* IrCdNaH₆ (F4̄3m): HSE06+BSE lowest bright exciton energy 4.543 eV, n(589 nm) with excitonic effects 2.409